{"formula": "Nb2WCo9", "sg": "P4/mmm, no. 123", "xc": "r2SCAN", "calculated band gap with SOC [eV]": 0.00}
{"formula": "HfCu2Zn5", "sg": "Immm", "xc": "r2SCAN", "calculated band gap with SOC [eV]": 0.00}
{"formula": "Y3Mg3Rh2Au", "sg": "P-62m, no. 189", "xc": "r2SCAN", "calculated band gap with SOC [eV]": 0.00}
{"formula": "CuAlTe1.25S0.75", "sg": "I-42d", "case": "random alloy", "xc": "HSE06", "calculated band gap with SOC [eV]": 1.94, "calculated bandgap bowing coefficient b [eV]": 2.39}
{"formula": "Ag7Au3Al", "sg": "P3m1", "xc": "r2SCAN", "calculated band gap with SOC [eV]": 0.00}
{"formula": "Ba3PI2", "sg": "C2/m", "xc": "HSE06", "calculated band gap with SOC [eV]": 0.00}
{"formula": "CaIr2Zn3", "sg": "P6/mmm, no. 191", "xc": "r2SCAN", "calculated band gap with SOC [eV]": 0.00}
{"formula": "La2RuIr3Sb4", "sg": "P-4m2, no. 115", "xc": "r2SCAN", "calculated band gap with SOC [eV]": 0.00}